Sr-Ag-Ga-Al compound Sr2AgGa4Al3 [P-4m2, no. 115] by DFT-r2SCAN => colour CIELAB (L*) 79, colour CIELAB (a*) -3, colour CIELAB (b*) -4, colour CIELAB (C*) 5
scandium rhodium silicide ScRhSi3 [Cmmm, no. 65] by DFT-r2SCAN => colour CIELAB (L*) 73, colour CIELAB (a*) -1, colour CIELAB (b*) -1, colour CIELAB (C*) 1
Ti4PdZn5 [P4/mmm] by DFT-r2SCAN => colour CIELAB (L*) 78, colour CIELAB (a*) 1, colour CIELAB (b*) 4, colour CIELAB (C*) 5
Mg-Ni-Pt compound Mg2NiPt [Cmmm, no. 65] by DFT-r2SCAN => colour CIELAB (L*) 83, colour CIELAB (a*) -2, colour CIELAB (b*) 3, colour CIELAB (C*) 4
Ni4Zn [R-3m] by DFT-r2SCAN => colour CIELAB (L*) 86, colour CIELAB (a*) -1, colour CIELAB (b*) 3, colour CIELAB (C*) 3
antiperovskite MgCo3C by DFT-r2SCAN => colour CIELAB (L*) 78, colour CIELAB (a*) 4, colour CIELAB (b*) 0.00, colour CIELAB (C*) 4
Sc-Au-Zn compound Sc3AuZn2 [P4/mmm, no. 123] by DFT-r2SCAN => colour CIELAB (L*) 73, colour CIELAB (a*) 1, colour CIELAB (b*) 6, colour CIELAB (C*) 6
lanthanum gallium selenide La4GaSe3 [Pm-3m, no. 221] by r2SCAN+rVV10 => colour CIELAB (L*) 65, colour CIELAB (a*) 2, colour CIELAB (b*) 10, colour CIELAB (C*) 10